Calculated properties

[MACE-MPA-0 (machine-learned potential)] Co4CuPt3 (Cm, monoclinic): volume = 13 Å³ per atom
[HSE] Ag2GeS2Se (Cmc21, orthorhombic): volume = 24 Å³ per atom
[r²SCAN+U+rVV10] LiTiV2F15 (R3c): volume = 12 Å³ per atom
[r²SCAN] Ga5Al2 (P4/mbm, tetragonal): volume = 17 Å³ per atom
[GGA-PBEsol] Zr6RuTe2 (P-62m, hexagonal): volume = 21 Å³ per atom
[r²SCAN] ZrRuO4 (P-1, triclinic): volume = 11 Å³ per atom
[r²SCAN] Ni2C (Pnnm, orthorhombic): volume = 9 Å³ per atom
[HSE] Sc2InAl (P4/mmm, tetragonal): volume = 21 Å³ per atom